| Formula | Method | Remark | Result |
|---|---|---|---|
| crystal of GaN grown at anion share 1 and a temperature of 1000 °C, with magnesium doping of 10^15.2 per cm³ | r2SCAN | - | EF(300 K) 0.287 eV; thermal ionisation energy of the acceptor 0.218 eV |
| crystal of ZnO grown under hydrogen at 10^0 bar, anion share 1 and a temperature of 1000 °C, with lithium doping of 10^15.4 per cm³ | r2SCAN | hydrogen from H2 or its compound with the anion, whichever gives it the lower chemical potential | EF(300 K) 0.265 eV; log10 of the solubility limit in cm⁻³ 20.86; dopant supersaturation -2.00 eV |